crystal	symmetry	method	remark	magnetic moment per formula unit [μB]
Li<sub>3</sub>LuI<sub>6</sub>	C2/m, No. 12	r²SCAN+rVV10	-	0.00
Re<sub>3</sub>Se<sub>4</sub>F	P-1, No. 2	r²SCAN+rVV10	-	0.00
LaFe2Ge2	I4/mmm	DFT (r2SCAN)	-	5.44
RbInO<sub>2</sub>	R-3m, No. 166	hybrid DFT (HSE06)	-	0.00
NaZnGaN<sub>2</sub>	P3m1, No. 156	DFT (r2SCAN)	-	0.00
MnFePtNi<sub>9</sub>	Amm2, No. 38	WC	another spin order may be lower	11.85
ScNi<sub>2</sub>O<sub>4</sub>	P-1, No. 2	DFT (r2SCAN)	another spin order may be lower	1.00
C14 LuTc<sub>2</sub>	-	DFT (r2SCAN)	-	0.00
MgMoN<sub>2</sub>	P-6m2, No. 187	DFT (r2SCAN)	-	0.00
Sc<sub>6</sub>Zr<sub>21</sub>C<sub>26</sub>	Fm-3m, No. 225	DFT (r2SCAN)	the magnetic order is undecided	0.95
Ni3IrTe8	C2/m	r²SCAN+rVV10	-	0.00
KVO2(TeO3)	Pna21	DFT (r2SCAN)	-	0.00